At the r2SCAN+rVV10 level, trigonal BaCaO6P2 [P312, No. 149] shows a total magnetic moment of 0.00 μB per formula unit.

At the r2SCAN+rVV10 level, wurtzite GaP [P63mc, No. 186] shows a total magnetic moment of 0.00 μB per formula unit.